DFT results

Formula, Symmetry, Method, Result
CdIrSi₃, I4mm, PET-MAD-S 1.6 (machine-learned potential), volume of the unit cell 161.7 Å³; number of atoms in the cell 10
Mg₄SSe₃, Amm2, LDA+SOC, unit-cell volume 390.7 Å³; number of formula units Z 2; volume per atom 24.42 Å³